* CsSrP (P4/nmm, no. 129), (001)-oriented surface: r²SCAN surface ionization potential 1.88 eV
* NaRbO2 (Imm2, no. 44): PBEsol (remark: doubtful) hole effective mass (harmonic mean over directions) 5.382 m₀
* LaRhP2 (R-3m, no. 166): r²SCAN (remark: metallic, and in good metals electrons carry most of the heat) bulk-to-shear modulus ratio 1.89, speed of sound (longitudinal) 5.69 km s⁻¹, S-wave velocity VS 3.17 km s⁻¹, average speed of sound 3.53 km s⁻¹, T_Debye 396 K, minimum phonon thermal conductivity 0.95 W m-1 K-1
* C26H20O4 (P-1, no. 2): r2SCAN+rVV10 theoretical bandgap 4.12 eV
* Ti3WMo2B4 (Amm2), (102) surface: r²SCAN surface energy 3.26 J/m^2
* Tm3Pt (Pnma, no. 62): r²SCAN electronic DOS at the Fermi energy 0.94 per eV per atom
* AgAu2Zn3 (Cmmm, no. 65): r²SCAN imaginary part of the interband dielectric function at 0.5 eV 96, imaginary part of the interband dielectric function at 0.75 eV 29, imaginary part of the interband dielectric function at 1 eV 13, imaginary part of the interband dielectric function at 1.25 eV 7.0, imaginary part of the interband dielectric function at 1.5 eV 5.2, imaginary part of the interband dielectric function at 2 eV 8.8
* magnesium telluride (P42/mnm, no. 136): r2SCAN+rVV10 density 3.63 g/cc [measured: MgTe (phase not stated): density = 3.86 g/cm³]
* Ba3Sc2UO9 (P-3m1, no. 164): r2SCAN + SOC valence-band spin splitting 0.00 meV, valence-band spin-splitting constant 0.00 eV Å, conduction-band spin splitting Δc 0.00 meV, spin-splitting parameter α of the conduction band 0.00 eV Å
* CdSb4Te7 (P-3m1, no. 164): r2SCAN+D4 with independent particles and HSE06's gap difference in optical absorption threshold between polarizations 0.02 eV, theoretical maximum solar cell efficiency for a film 500 nm thick 14.5 %, ion-clamped dielectric constant within the independent-particle approximation (IPA) 30.67, absorption coefficient at 589 nm 92.55 per μm
* C10H9BrN4S (P-1, no. 2): r2SCAN+rVV10 hole effective mass at 30° from the normal to the bc plane 3.8 m₀, hole mass mh at 6 degrees from [11−1] 9.3 m₀
* Cu2HgGeSeS3 (Cm, no. 8): r2SCAN + SOC (remark: The undoped crystal's own electrons and holes change the coefficient by 10 μV/K or more up to 10¹⁸ per cm³ at 300 K, up to 10¹⁹ at 600 K and up to 10²⁰ at 900 K, and the second set's often at heavier doping and lower temperature too. Those values, of which some even have their sign reversed, hang on the gap, and on giving electrons and holes the same relaxation time. r2SCAN usually makes a gap too narrow. HSE06 gives these bands a gap of 0.95 eV) σ/τ in the direction of maximum conductivity at zero doping and T = 300 K 0.027 ×10¹⁸ per Ω m s, σ/τ in the direction of maximum conductivity at zero doping and T = 600 K 0.54 ×10¹⁸ per Ω m s, σ/τ in the direction of maximum conductivity at zero doping and T = 900 K 1.7 ×10¹⁸ per Ω m s, undoped σ/τ along the second-best conducting axis at 300 K 0.021 ×10¹⁸ per Ω m s, undoped σ/τ along the second-best conducting axis at 600 K 0.46 ×10¹⁸ per Ω m s, undoped σ/τ along the second-best conducting axis at 900 K 1.6 ×10¹⁸ per Ω m s